[a photodiode's simulation (drift-diffusion, with HSE06's gap and carriers and r²SCAN+rVV10's spectrum)] tungsten sulfide selenide (#164) (remark: for evenly absorbed light, since the calculation absorbs none): photodetector bandwidth = 46.66 GHz, photodiode saturation current density = 22440.2 A/cm²